Calculations on CdCN2 (R3m) with DD-RSH-CAM with spin-orbit coupling yield an offset of the lowest direct gap above the band gap calculated with DD-RSH-CAM of 0.46 eV.